We ran PBEsol on PdAgO2 (space group Pmmm) (-2% (001) biaxial strain) and found that its N(E) within ~0.2 eV of E_F is 0.465 states/eV per atom, its mean carrier speed at the Fermi energy is 3.190 10⁵ m/s, its strain energy is 4.833 meV/atom and its average in-plane stress (tensile positive) is -2.808 GPa.
We ran r2SCAN+rVV10 on CaYRh (space group I4mm) and found that its incompressibility is 48 GPa.
When an IrRh4(10-11) slab (space group R-3m) (4.6 Å thick film) is calculated with N12, the workfunction is 4.84 eV.
We ran r2SCAN on BaSi6ON8 (space group Imm2) and found that its calculated band gap E_g is 4.79 eV.
When AgSb6Te10 (space group R-3m) is calculated with r2SCAN+rVV10, the Bader partial charge averaged over Ag sites is 0.20 e, the Bader partial charge averaged over Sb sites is 0.59 e and the Bader partial charge averaged over Te sites is -0.38 e.
When Mn4CuGaC2 (space group P-6m2) is calculated with r2SCAN, the nearest-neighbour Mn–C distance is 1.98 Å, the nearest-neighbour Mn–Cu distance is 2.62 Å and the nearest-neighbour Mn–Ga distance is 2.65 Å.
We ran rVV10 on Cd2Ga2S5 (space group P-3m1) (keeping the Mg2Ga2S5 lattice) and found that its lowest Γ-point phonon frequency excluding acoustic modes (imaginary reported as negative) is 35.30 cm^-1.
We ran HSE06+SOC on electrons in CaAlH5 (space group P21/c) and found that its S (300 K, doping 1e+18 cm⁻³) is -458 uV/K, its S (300 K, doping 1e+19 cm⁻³) is -264 uV/K and its S (300 K, doping 1e+20 cm⁻³) is -100 uV/K.
When Ni2TiO4 (space group Fd-3m) is calculated with r2SCAN+U, the incompressibility is 196 GPa.
When an Ag2MgF8(010) slab (space group P21/c) (outermost layer F, subsurface a half layer of F, AgF, a half layer of F and Mg, from the bulk band edges) is calculated with r2SCAN, the VBM depth below vacuum is 9.51 eV.
We ran LDA on MgCd4Se2Te3 (space group R3m) (remark: doubtful: the gap is so narrow that the bands may be inverted) and found that its effective mass of electrons is 0.06 mₑ.
We ran r2SCAN+rVV10 on a neutral iron-on-nickel antisite defect (site 2 of 3) in FeNi5B6 (space group Amm2) (supercell of 36 atoms) and found that its N(E) within ~0.4 eV of E_F is 0.308 states/eV per atom, its spin polarization near E_F is -7.23 %, its total spin moment m_s of the cell is 6.54 Bohr magnetons and its maximum local spin moment is 1.699 Bohr magnetons.
Experiment gives CuGaSnSe4 (tetragonal) a density of 5.42 g/cm³ (calculated from X-ray cell). When CuGaSnSe4 (space group I-4) is calculated with HSE06, the calculated minimum direct band gap is 1.56 eV, the density is 5.30 g cm⁻³ and the energy relative to the most stable decomposition products is 6 meV/atom.
When the Sn 3d core level of ordered inverse spinel Zn2SnO4 (space group P4122) (reference: white tin, in space group 141) is calculated with r2SCAN, the core-electron binding energy (CEBE) measured from the VB top is 484.64 eV, the BE shift is -0.26 eV, the ΔBE (initial-state contribution) is -2.05 eV and the screening contribution to ΔE_B is 1.79 eV.
When Cs2TcIBr5 (space group I4mm) is calculated with r2SCAN+rVV10, the modulus of the Tc atomic spin moment with SO coupling is 2.21 Bohr magnetons.
We ran r2SCAN on a LaRu2Si2(101) slab (space group I4/mmm) (outermost layer a half layer of La, subsurface Ru) and found that its workfunction is 3.04 eV.
We ran r2SCAN+rVV10 on R-3m RbLaSe2(0001) on I-42d CuPN2(100) and found that its interfacial work of separation is 0.534 J/m2, its shortest interatomic distance across the interface is 2.96 Å and its interfacial dipole shift is -3.02 eV.
When Y3Ni6Al2 (space group Im-3m) is calculated with r2SCAN, the plasma energy is 2.21 eV, the root-mean-square Fermi velocity is 2.36 ×10⁵ m/s and the resistivity–mean free path product (ρλ) is 27.6 ×10⁻¹⁶ Ω m².
When Sr2FeMoO6 (space group C2/m) is calculated with r2SCAN+U, the EFG V_zz (Sr) is -2.66 ×10²¹ V/m², the quadrupole asymmetry parameter for strontium is 0.53, the size of the Sr NMR quadrupolar coupling C_Q is 19.6 MHz, the highest Sr NQR frequency is 3.19 MHz, the EFG V_zz (Fe) is 1.56 ×10²¹ V/m² and the quadrupole asymmetry parameter for iron is 0.12.
We ran r2SCAN on YAuSn (space group P63mc) and found that its electron-phonon coupling parameter λ_ep is 0.11, its percentage of the electron-phonon coupling constant λ from the three lowest branches is 28 %, its superconducting critical temperature T_c is 0.00 K, its superconducting Tc from anisotropic theory is 0.00 K, its γ (with electron-phonon mass enhancement) is 1.0 mJ/(K² mol of formula units) and its density of states at the Fermi level for both spins is 0.13 per eV per atom.
We ran r2SCAN on Y2GaGe2 (space group P4/mbm) and found that its single-crystal elastic constant C11 is 78.0 GPa, its single-crystal elastic constant C12 is 71.5 GPa, its single-crystal elastic constant C13 is 57.3 GPa, its single-crystal elastic constant C33 is 155 GPa, its single-crystal elastic constant C44 is 55.5 GPa and its single-crystal elastic constant C66 is 31.2 GPa.
We ran vdW-DF3-opt2 on 3R-WS2 (space group R3m) and found that its magnetic moment is 0.00 μ_B/atom.
When Ti6WGa5 (space group C2/m) is calculated with r2SCAN, the per-atom electron population of the occupied Ga(4p) states is 2.5 and the E_F-referenced center of mass of the occupied Ga 4p partial DOS is -3.07 eV.
We ran r2SCAN on an IrPTe(100) slab (space group P213) and found that its specific surface energy is 1.19 J/m2.
When ZrMnP (space group Pnma) is calculated with r2SCAN, the root-mean-square displacement of phosphorus atoms along a at 298 K is 0.060 Å, the root-mean-square displacement of phosphorus atoms along b at 298 K is 0.058 Å and the square root of the c-axis mean-square displacement (MSD) of P at 298 K is 0.068 Å.
We ran HISS+SOC on UCd2O5 (space group C2/c) (+1% (001) biaxial strain) (remark: doubtful) and found that its effective mass of electrons is 7.61 mₑ.
We ran r2SCAN on Hf2MnGe2 (space group C2/m) and found that its Bader partial charge averaged over Hf sites is 1.36 e, its Bader partial charge averaged over Mn sites is 0.07 e and its Bader partial charge averaged over Ge sites is -1.39 e.
When ZrS (space group P4/nmm) is calculated with r2SCAN, the sum of the elastic compliance constants s11 and s12 at 0 K is 3.51 1/TPa, the compliance coefficient S13 (0 K) is -1.53 1/TPa and the compliance coefficient S33 (0 K) is 7.73 1/TPa.
We ran r2SCAN on BaCrN3 (space group P21/m) and found that its calculated band gap E_g of the nonmetallic spin channel is 0.41 eV.
We ran r2SCAN on Sr3PbO4 (space group Amm2) (+4.5% biaxial strain in the (100) plane) and found that its unit-cell edge length a is 5.017 Å, its length of lattice vector b is 7.740 Å, its unit cell dimension c is 7.644 Å, its density is 5.975 g cm⁻³, its mean distance to the closest neighbouring atom is 2.429 Å and its distance from lead to the closest atom in its first coordination shell is 2.273 Å.
When Gd7Ti8O26 (space group P1) is calculated with HSE06, the size of the largest magnetic moment inside any gadolinium atomic sphere is 6.85 Bohr magnetons and the size of the largest magnetic moment inside any titanium atomic sphere is 0.60 Bohr magnetons.
When Na2AgCl3 (space group Immm) (+2% (001) biaxial strain) is calculated with PBE0, the calculated band gap E_g is 4.73 eV.